DFT results

## ZnAlSbTe (#31), temperature: 300, mass of: Al, mass: 200.6
Boltzmann equation in r²SCAN+rVV10, with Al's mass set to 200.6 results
relative coherence contribution to the lattice thermal conductivity at 300 K (BTE, r2SCAN, one element's mass changed): 0.52 %
r2SCAN BTE 4ph share of heat-carrying phonon scattering at T = 300 K with mass substitution on one element: 11.1 %
phonon mean free path at 50% cumulative lattice thermal conductivity at 300 K (BTE, r2SCAN, one element's mass changed): 210.7 nm
r2SCAN phonon thermal conductivity in the a direction at 300 K from Boltzmann transport theory with one element's mass artificially altered: 12.07 W/m·K
b-axis lattice thermal conductivity at 300 K (BTE, r2SCAN) with the atomic mass of one element changed: 9.85 W/m·K
lattice thermal conductivity along the c axis at 300 K (BTE, r2SCAN, one element's mass modified): 9.91 W/m·K